Calculated properties

Formula & Symmetry & Functional & Formation energy per fluorine atom in the random phase approximation [eV] \\
\hline
BaCoF$_6$ (barium cobalt fluoride) & R$\bar{3}$m, rhombohedral & derived from the RPA on formation and cohesion (on r2SCAN's orbitals) & -3.55 \\